First-principles data

Crystal & Space group & Method & E$_{CBM}$ − E$_{VBM}$ of the bands used (HSE06+SOC) [eV] \\
\hline
CdSiSb2 & I-42d & r2SCAN's bands fitted to HSE06's (with spin-orbit coupling) & 1.10 \\
Cu$_{2}$SiSe$_{3}$ & No. 9 & r2SCAN's bands fitted to HSE06's (with spin-orbit coupling) & 1.41 \\